Calculations on ZrNbSi2As2 in P4mm with DFT-PBEsol yield a conventional cell volume (6 atoms) of 100.3 Å³ and a volume per atom of 16.71 Å³.

Calculations on Ge₅Se₄S in Pnma with r²SCAN+rVV10 yield a unit cell volume of 914.0 Å³, a number of formula units Z of 4 and a volume per atom of 22.85 Å³.